Computed values

When trigonal NiAgSn6 (P-3) is calculated with r²SCAN, the calculated density is 7.574 g/cc, the mean distance to the closest neighbouring atom is 2.649 Å, the cell parameter a is 6.528 Å and the lattice parameter c is 15.66 Å. When monoclinic Bi2Te3 (C2/m) is calculated with r2SCAN+rVV10 (remark: elastically unstable), the calculated density is 7.68 g/cc. Experiment gives Bi2Te3 (rhombohedral, R-3m) a density of 7.7 g/cm³ (293 K). When SrCuTeF (P4/nmm) is calculated with r²SCAN, the calculated density is 5.98 g/cc. We ran r²SCAN on BiAlO4 (P-421m) and found that its calculated density is 7.40 g/cc, its E_hull (compound itself excluded from the hull) is 92 meV/atom and its crystal binding energy relative to isolated atoms is 4.72 eV per atom. We ran r²SCAN on trigonal CoGa5O9 (P-3) and found that its calculated density is 6.46 g/cc, its E_hull (compound itself excluded from the hull) is 37 meV/atom and its crystal binding energy relative to isolated atoms is 4.89 eV per atom. When non-crystalline Hf0.34Al0.31Si0.29La0.06O1.48N0.22 is calculated with r2SCAN+rVV10 (remark: a learned potential made the glass), the mass density (ρ) is 5.518 g/cc, the Young's modulus E is 131.367 GPa, the avg. CN of cations is 5.104, the average distance between bonded atoms is 1.968 Å and the energy of formation is -3.071 eV per atom. We ran r2SCAN+rVV10 on non-crystalline La0.63Al0.19Hf0.09Y0.09O0.91N0.43 (remark: a learned potential made the glass) and found that its mass density (ρ) is 6.04 g/cc. We ran r²SCAN on rhombohedral TiTa4W3 (R3m) and found that its calculated density is 16.25 g/cc, its E_hull (compound itself excluded from the hull) is 54 meV/atom, its crystal binding energy relative to isolated atoms is 7.58 eV per atom and its D(EF) is 0.99 per eV per atom. When ZnBe2Se3 (Cc) is calculated with r²SCAN, the calculated density is 4.69 g/cc, the E_hull (compound itself excluded from the hull) is 13 meV/atom and the crystal binding energy relative to isolated atoms is 3.67 eV per atom. We ran optB86b-vdW on trigonal CaPb2 (P-3m1) and found that its calculated density is 7.94 g/cc and its D(EF) is 0.147 per eV per atom. When cubic Ti3InB (Pm-3m) is calculated with r²SCAN, the calculated density is 5.557 g/cc, the mean distance to the closest neighbouring atom is 2.337 Å, the cell parameter a is 4.317 Å and the average nearest-neighbor distance at the 12-coordinate In site is 3.053 Å. When cubic CdS (F-43m) is calculated with r²SCAN, the calculated density is 4.72 g/cc, the E_hull (compound itself excluded from the hull) is -414 meV/atom and the crystal binding energy relative to isolated atoms is 2.82 eV per atom. As measured, it has a density of 4.82 g/cm³ (cubic). As measured, CdS (phase not stated) has a cohesive energy of 128 kcal/mol. When trigonal ordered Hf0.5Zr0.5C (P3m1) is calculated with r²SCAN, the calculated density is 9.561 g/cc, the mean distance to the closest neighbouring atom is 2.330 Å, the cell parameter a is 3.310 Å and the lattice parameter c is 21.51 Å. We ran r²SCAN on orthorhombic Ca3TeSe2 (Cmcm) and found that its calculated density is 3.78 g/cc, its E_hull (compound itself excluded from the hull) is 216 meV/atom and its crystal binding energy relative to isolated atoms is 4.24 eV per atom. When h-BN-type MgO (spin polarisation off) is calculated with r²SCAN, the calculated density is 3.04 g/cc and the crystal binding energy relative to isolated atoms is 5.19 eV per atom. In experiments on MgO (Fm-3m), the cohesive energy is 1000 kJ/mol, or 5.182 eV per atom (not a direct heat of vaporisation). In experiments on MgO (periclase, Fm-3m), the density is 3.57 g/cm³. When monoclinic VOSe (C2/m) is calculated with r2SCAN+rVV10, the calculated density is 5.13 g/cc, the E_hull (compound itself excluded from the hull) is 172 meV/atom, the crystal binding energy relative to isolated atoms is 5.12 eV per atom and the D(EF) is 0.07 per eV per atom.